Computed values

Compound & Symmetry & System & Method & Lowest optical phonon frequency at Γ (imaginary shown as negative) [cm^-1] \\
\hline
MnO & P63mc & on the lattice of CdO & HISS & 116.4 \\